First-principles data

- SbSe [P-3m1]: r2SCAN with spin-orbit coupling inversion energy by r2SCAN (negative if inverted) -0.15 eV